Calculated properties

* Ni2ScZn3 in P6/mmm, #191: DFT (r2SCAN) bulk modulus 129 GPa